DFT (LDA) predicts that K2Na2HgAs2 (space group R-3m) has a wavenumber of the lowest-lying optical phonon at the Brillouin zone centre (negative if imaginary) of 29.73 1/cm.

DFT-r2SCAN gives Zr2NbC3 (space group Pnma) a ΔEf of -0.89 eV atom⁻¹.

DFT-r2SCAN gives SmPS (space group Pnma) a smallest phosphorus–phosphorus separation d_min of 2.24 angstrom and a dNN(Sm–S) of 2.79 angstrom.

DFT-HSE06 predicts that the (210) surface of Sb3O4Cl (space group P2/c) (ending in SbOCl over Sb, from the bulk band edges) has an E_vac − E_CBM of 2.77 eV.

AMSET (on r2SCAN's bands) predicts that Bi2MgO2F4 (space group P2_1/c) (wavelength: 248, thickness: 2000, diameter: 80, bias: 5, gap: HSE06, bands: semilocal) has an electron drift mobility in the photodiode of 12.0 cm²/(V s) and a hole mobility in the photodiode of 0.4 cm²/(V s).

r2SCAN+SOC gives holes in HfTi2Pt4Sb4 (space group I-42m) (remark: The undoped crystal's own electrons and holes change the coefficient by 10 μV/K or more up to 10¹⁹ per cm³ at 900 K, and the second set's often at heavier doping and lower temperature too. Those values hang on the gap, and on giving electrons and holes the same relaxation time. HSE06 gives these bands a gap of 1.36 eV) a S (900 K, doping 1e+18 cm⁻³) of 270 μV/K, a S (900 K, doping 1e+19 cm⁻³) of 542 μV/K, a S (900 K, doping 1e+20 cm⁻³) of 367 μV/K and a S (900 K, doping 1e+21 cm⁻³) of 181 μV/K.

r2SCAN with HSE06 band edges gives a Pm_Sc center in KScO2 (space group R-3m) (Δμ at the growth limit of lowest defect ΔHf) a defect formation energy at the valence band maximum (q = 0) of 0.81 eV.

r2SCAN with HSE06 band edges gives a V_O center in MgSeO3 (space group Pnma) (position 8d, fractional coordinates 0.18, 0.08, 0.36, growth limit with the lowest E_form for this defect) (remark: further charges may be stable) a defect formation energy at the valence band maximum (q = +2) of -1.51 eV, a defect formation energy at the valence band maximum (q = +1) of -0.18 eV and a defect formation energy at the valence band maximum (q = 0) of 1.81 eV.

r2SCAN shifted to the HSE06 gap gives YMgGaS4 (space group Imma) a long-wavelength index of refraction of 2.39, an electronic part of the relative permittivity (εel) of 5.70, a refractive index at 589 nm of 2.50, a long-wavelength Δn of 0.022, a double refraction for 589 nm light of 0.072 and a direct optical absorption onset E_onset at 1 μm⁻¹ of 1.59 eV.

DFT-r2SCAN predicts that YPt2Al3 (space group C2/m) has a dNN(Pt–Al) of 2.43 angstrom, a dNN(Y–Pt) of 3.13 angstrom and a dNN(Y–Al) of 3.17 angstrom.

DFT-r2SCAN gives Na2Np2O7 (space group P2_1/c) a size of the spin moment per neptunium atom with spin-orbit interaction included of 0.78 μ_B.

DFT-r2SCAN gives Ca3Ir(CN)3 (space group P63/m) (at 300 K) a median phonon group velocity (heat-carrying modes, minimum-κ direction) of 1.8 km/s and a τ_median of heat carriers along the axis of smallest κ of 8.5 ps.

r2SCAN+DMFT at 600 K with a fixed double counting, paramagnetic predicts that CaFe4Al8 (space group I4/mmm) has a charge gap of the paramagnetic DMFT solution of 0.0 eV.

DFT-r2SCAN predicts that (NH4)3Al2(PO4)3 (space group C2/c) has a dNN(N–H) of 1.02 angstrom, a dNN(P–O) of 1.52 angstrom and a dNN(Al–O) of 1.78 angstrom.

OFR2 predicts that Ge2Bi2S2Te3 (space group R3m) has a mh* (harmonic average over directions) of 0.438 m_e.

DFT-HSE06 gives LiTl2SrBr5 (space group Cmc2_1) a theoretical minimum direct band gap of 3.85 eV, a theoretical Eg (with SOC) of 3.53 eV and a theoretical minimum direct band gap with spin-orbit coupling of 3.55 eV.

DFT-r2SCAN gives RbCuHfTe3 (space group P2_1/m) a theoretical density of 6.13 g/cm3, an energy relative to competing phases of -12 meV per atom and a cohesion energy of 3.89 eV atom⁻¹.

DFT-r2SCAN gives Sr3V2S8 (space group R-3m) a per-atom electron population of the occupied V(3d) states of 3.7, a vanadium 3d band centre (filled states only, valence band top at zero) of -2.77 eV, a per-atom electron population of the occupied S(3p) states of 4.8 and a sulfur 3p band centre (filled states only, valence band top at zero) of -2.31 eV.

r2SCAN+SOC predicts that a He_i^0 center in Ru2PtGa4 (space group I4/mmm) (28 atoms/cell) has a DOS near EF (about ±0.4 eV) of 0.370 states/eV per atom.

DFT-r2SCAN gives Fe2CoAl (space group P4mm) an imaginary dielectric function ε2 (interband only) at 0.5 eV of 78, an imaginary dielectric function ε2 (interband only) at 0.75 eV of 35, an imaginary dielectric function ε2 (interband only) at 1 eV of 34, an imaginary dielectric function ε2 (interband only) at 1.25 eV of 39, an imaginary dielectric function ε2 (interband only) at 1.5 eV of 28 and an imaginary dielectric function ε2 (interband only) at 2 eV of 28.

DFT-r2SCAN gives TiMoN2 (space group P4/mmm) a theoretical bandgap of 0.00 eV.

DFT-r2SCAN gives Y3RuAl3Si2 (space group P-62m) an EFG tensor eigenvalue Vzz for Y of 2.84 ×10²¹ V/m², an yttrium electric field gradient (EFG) asymmetry parameter of 0.49, an EFG tensor eigenvalue Vzz for Ru of 0.96 ×10²¹ V/m², a ruthenium electric field gradient (EFG) asymmetry parameter of 0.00, a Ru quadrupolar coupling magnitude of 10.6 MHz and a highest Ru NQR frequency of 3.19 MHz.

r2SCAN+rVV10 predicts that stannite Cu2CdSnTe4 has a pressure coefficient of the highest-frequency mode of 5.3 cm-1/GPa, a Grüneisen parameter of the highest-frequency mode of 1.43, a lowest mode gamma of vibrations at 50 cm-1 or higher of -0.6 and a B of 52 GPa.

DFT-PBEsol predicts that MoGaAs (space group P4/nmm) has a K0 of 173 GPa.